DFT results

Calculations on Pm-3m Sr3BiN(110) on P-4m2 InGaSb2(100) [zincblende (110)] with r2SCAN+rVV10 with HSE06 band edges yield a conduction band discontinuity ΔEc (positive if higher in Sr₃BiN) of 0.47 eV. Calculations on Cmc21 Cs2Se3(110) on R3m Sb2TeSe2(0001) with r2SCAN+rVV10 with HSE06 band edges yield a conduction band discontinuity ΔEc (positive if higher in Cs₂Se₃) of 1.32 eV. Calculations on the AlAs(110)/CuInS₂(110) heterojunction with r2SCAN+rVV10 with dielectric-dependent hybrid r2SCAN band edges (remark: this method missed its lab check) yield a conduction band discontinuity ΔEc (positive if higher in AlAs) of 1.07 eV. Calculations on the Cu₂O(110)/SnS(100) heterojunction with r2SCAN+rVV10 with HSE06 band edges yield a conduction band discontinuity ΔEc (positive if higher in Cu₂O) of 0.65 eV. Calculations on the ZnSe(110)/CuAlSe₂(110) heterojunction with HSE06 (remark: this method missed its lab check) yield a conduction band discontinuity ΔEc (positive if higher in ZnSe) of -0.53 eV.